First-principles data

DFT-r2SCAN run on monoclinic Sr2ThLi2Te5 (space group C2/m) finished: average first-shell bond length around the Te site = 3.225 Å